{"compound": "TiN (001) on NbC (001) (rock salt structure)", "method": "r²SCAN+rVV10", "work of interfacial separation per unit area [J/m2]": 1.29, "work of adhesion (capped at twice the metal surface energy) [J/m2]": 1.29, "contact angle [°]": 106, "metal–substrate distance [angstrom]": 2.48}
{"compound": "CsRb4Br5", "space_group": "Immm", "method": "PET-MAD-S 1.6 (machine-learned potential)", "volume [Å³ per atom]": 43.2}
{"compound": "BaSrMnZn2As2O2", "space_group": "I4mm", "method": "r²SCAN", "Mn–O nearest-neighbor distance [angstrom]": 2.09, "Zn–As nearest-neighbor distance [angstrom]": 2.55, "Sr–O nearest-neighbor distance [angstrom]": 2.61, "Ba–O nearest-neighbor distance [angstrom]": 2.78}
{"compound": "LaMg3Rh4", "space_group": "P4/mmm", "method": "r²SCAN", "ε_2^inter(3 eV)": 11, "ε_2^inter(5 eV)": 7.8}
{"compound": "Hf6GaBi2", "space_group": "P-62m", "method": "r²SCAN", "incompressibility [GPa]": 115}
{"compound": "Ta2VWC3", "space_group": "Cm", "method": "PET-OMat-S (machine-learned potential)", "Voigt–Reuss–Hill shear modulus [GPa]": 159.5, "E_VRH [GPa]": 398.3, "polycrystalline Poisson's ratio ν (Hill average)": 0.248, "polycrystalline P-wave velocity [km/s]": 6.096, "S-wave velocity of the polycrystalline material [km/s]": 3.528, "θ_D from elastic constants [K]": 513.4}
{"compound": "fcc Ni", "method": "r²SCAN", "modulus of rigidity (G) [GPa]": 108, "modulus of elasticity [GPa]": 279, "Poisson's ratio ν": 0.29, "theoretical density [g cm⁻³]": 9.26, "inverse volume compressibility [GPa]": 219, "universal elastic anisotropy (A_U)": 0.74, "measured": "shear modulus = 75 GPa (fcc), Young's modulus = 214 GPa (fcc), Poisson's ratio = 0.3 (annealed), density = 8.9 g/cm³ (fcc, 298 K), bulk modulus = 180 GPa (fcc)"}
{"compound": "TiMnCo2Pt2Al2", "space_group": "P-4m2", "method": "r²SCAN + SOC", "μ_orb of Co (spins ∥ c) [μB]": 0.030}
{"compound": "ZrPt5Al", "space_group": "Cmmm", "system": "(171)-oriented surface", "method": "r²SCAN", "γ_surf [J/m2]": 1.80}
{"compound": "Sr3CaCu4O8", "space_group": "Pmmm", "system": "(010)-oriented surface, terminated by a half layer of Cu4O4 over Sr3CaO4, from the bulk band edges", "method": "HSE06", "valence band maximum below the vacuum level [eV]": 5.16}
{"compound": "CoHfN2", "space_group": "P3m1", "system": "dilute Cu dopant", "method": "r²SCAN", "enthalpy of dissolution per Cu atom [eV]": 0.64, "solution energy of Cu at the solubility limit [eV]": 0.64, "relaxation volume of the Cu solute [Å3]": 0.7, "heat of solution at saturation minus that from the element [eV]": 0.00}
{"compound": "Ag2As2O7", "space_group": "Fd-3m", "method": "HSE06", "calculated lowest direct bandgap [eV]": 0.97}